First-principles data

monoclinic ZrO₂, titanium-fluorine pair (Ti_Zr–Fᵢ) by PBE0 (remark: the host may rearrange around Ti_Zr–F_i(0); Ti_Zr–F_i can rearrange into a lower defect; the host may rearrange around F_i(0); F_i can rearrange into a lower defect) -> complex binding energy (Ti_Zr (q = 0) + Fᵢ (q = 0) ⇌ (Ti_Zr-Fᵢ) (q = 0), energy released on pairing) 0.22 eV